DFT results

compound	symmetry	system	method	result
BaCaCuF6	Imma, No. 74	-	r²SCAN shifted to the HSE06 gap	n(0) 1.48; high-frequency dielectric constant 2.18; index of refraction n for 589 nm light 1.48; zero-frequency electronic birefringence Δn(0) 0.049; refractive-index anisotropy at 589 nm 0.051; Abbe coefficient 94
AlNiZr2	P-1, No. 2	-	DFT (r2SCAN)	shortest Ni–Al bond length 2.45 Å; shortest Zr–Ni bond length 2.59 Å
orthorhombic CaNbO3	-	-	DFT (r2SCAN)	heat of formation -3.06 eV per atom
CdZn4Te4S	Imm2	-	GW (G₀W₀@r²SCAN)	calculated direct gap E_g^dir 2.24 eV; Z(VBM) 0.78; Z(CBM) 0.80; calculated band gap including spin-orbit coupling 2.05 eV; calculated minimum direct band gap with spin-orbit coupling 2.05 eV
Br2ClCsIn2	I4/mmm, No. 139	-	DFT (r2SCAN)	density ρ 3.983 g/cm³; average nearest-neighbor distance ⟨d_NN⟩ 3.208 Å; lattice parameter along the a axis 4.777 Å; unit-cell edge length c 20.38 Å; avg. NN distance at the Cs site (6 neighbors) 3.474 Å
InP–Zn0.3125Mg0.6875Se heterointerface on a (110) InP substrate	-	-	HSE06 with spin–orbit coupling	valence band offset ΔE_v (positive if lower in the second layer) 1.06 eV; calculated band gap E_g of the first layer 1.38 eV; calculated band gap E_g of the second layer 2.97 eV
chalcopyrite Sb2SiZn	-	(1 0 1) facet	DFT (r2SCAN)	VBM depth below vacuum 4.58 eV
SrCaCoF7	Pnma	(100) surface, ending in F over CaF4	r²SCAN+U	magnetic moment within the atomic spheres of the uppermost Co atoms 3.00 μB
C4O6	P21/c, No. 14	-	HSE06+D3(BJ)	minimum optical phonon frequency ω_min at the Γ point (imaginary modes negative) -157.6 cm^-1
W(100) (Im-3m)/YSb(100) (Fm-3m)	-	-	r²SCAN+rVV10	interfacial work of separation 3.68 J/m^2; minimum atom–atom distance between film and substrate 2.88 Å; junction contact potential 0.448 eV
LaPS4	P21/m, No. 11	-	r²SCAN with spin–orbit coupling	VB spin splitting 0.00 meV; linear-in-k valence-band spin-splitting parameter 0.00 eV Å; magnitude of the conduction-band spin splitting 0.00 meV; CB spin-splitting coefficient α 0.00 eV Å
PbZrO3(001) (Pbam)/BaTiO3(100) (P4mm)	-	-	r²SCAN+rVV10 with HSE06 band edges	valence band offset ΔE_v (positive if lower in the substrate) 0.767 eV; conduction band offset ΔE_c (positive if lower in the substrate) 1.02 eV